compound  space group  functional  result
InHS  C2/m  r2SCAN+rVV10 shifted to the HSE06 gap  theoretical onset–gap separation (E_onset − E_gap) 0.10 eV; direct absorption onset at α = 10 μm⁻¹ 3.58 eV; direct absorption coefficient at 589 nm 0.00 per μm; ideal solar conversion efficiency of a 0.5 micron thick PV cell without phonon-assisted absorption 9.3 %
Ra2NiPoO6  #166  r2SCAN+U shifted to the HSE06 gap  theoretical onset–gap separation (E_onset − E_gap) 0.32 eV; direct absorption onset at α = 10 μm⁻¹ 2.65 eV; direct absorption coefficient at 589 nm 0.062 per μm; ideal solar conversion efficiency of a 0.5 micron thick PV cell without phonon-assisted absorption 15.5 %
Pb3Bi2Se2S4  #166  r2SCAN+rVV10 shifted to the HSE06 gap  theoretical onset–gap separation (E_onset − E_gap) 0.51 eV; direct absorption onset at α = 10 μm⁻¹ 2.06 eV; direct absorption coefficient at 589 nm 11 per μm; ideal solar conversion efficiency of a 0.5 micron thick PV cell without phonon-assisted absorption 21.1 %
K2SrUSe4  P2/m  r2SCAN+rVV10 shifted to the HSE06 gap  theoretical onset–gap separation (E_onset − E_gap) 0.49 eV; direct absorption onset at α = 10 μm⁻¹ 3.48 eV; direct absorption coefficient at 589 nm 0.00 per μm; ideal solar conversion efficiency of a 0.5 micron thick PV cell without phonon-assisted absorption 5.6 %
Li2Mn5O10  #2  r2SCAN+U shifted to the HSE06 gap  theoretical onset–gap separation (E_onset − E_gap) 0.09 eV; direct absorption onset at α = 10 μm⁻¹ 2.11 eV; ideal solar conversion efficiency of a 0.5 micron thick PV cell without phonon-assisted absorption 20.3 %
AuAsTe2  P2  r2SCAN+rVV10 shifted to the HSE06 gap  theoretical onset–gap separation (E_onset − E_gap) 0.21 eV; direct absorption onset at α = 10 μm⁻¹ 1.51 eV; direct absorption coefficient at 589 nm 37 per μm; ideal solar conversion efficiency of a 0.5 micron thick PV cell without phonon-assisted absorption 24.6 %
Na2AgTcF8  #65  r2SCAN shifted to the HSE06 gap  theoretical onset–gap separation (E_onset − E_gap) 0.03 eV; direct absorption onset at α = 10 μm⁻¹ 2.29 eV; direct absorption coefficient at 589 nm 0.00 per μm; ideal solar conversion efficiency of a 0.5 micron thick PV cell without phonon-assisted absorption 17.0 %
AgBiO2  P63/mmc  r2SCAN shifted to the HSE06 gap  theoretical onset–gap separation (E_onset − E_gap) 1.45 eV; direct absorption onset at α = 10 μm⁻¹ 3.20 eV; direct absorption coefficient at 589 nm 0.00 per μm; ideal solar conversion efficiency of a 0.5 micron thick PV cell without phonon-assisted absorption 1.8 %